Formula & Space group & Functional & Remark & Total spin moment [μB/formula unit] \\
\hline
WCoPt2 & I4/mmm & revTPSS & - & 0.00 \\
CuAmOSe & P4/nmm & DFT-r2SCAN & - & 6.0 \\
WCl4 & C2/m & LAK & in its own antiferromagnetic order & 0.00 \\
LiFe2F5 & Cmcm & r2SCAN+U & - & 0.00 \\
TaVSe5 & I4mm & DFT-PBEsol & - & 0.13 \\
cubic double perovskite Sr2CrRuO6 & - & DFT-PBE & - & 0.00 \\
Zr(SO4)2 & P-3m1 & DFT-r2SCAN & - & 0.00 \\
rorisite (CaClF) & - & r2SCAN0 & - & 0.00 \\
Ca5Sb4 & Cmce & r2SCAN+rVV10 & - & 0.00 \\
LiScGe2O6 & Pmc2_1 & DFT-r2SCAN & - & 0.00 \\
HoAgSe2 & I4_1/amd & DFT-r2SCAN & another spin order may be lower & 3.90 \\
K5AgO2S & P4/mmm & r2SCAN+rVV10 & - & 0.00 \\
NiVO3F2 & Cmcm & PBE+U & another spin order may be lower & 3.00 \\
LiAlSi2O6 & C2/c & DFT-r2SCAN & - & 0.00 \\
rutile MoO2 & P42/mnm & DFT-PBE & - & 1.91 \\
V2S5 & Cmmm & DFT (LDA) & another spin order may be lower & 0.72 \\